Computed values

With DFT-LDA, we obtain for LiZnBN2 [I-4m2] an incompressibility of 107 GPa.
Calculations on Dy3CoO6 [Cmc2_1] with r2SCAN+U yield an incompressibility of 149 GPa.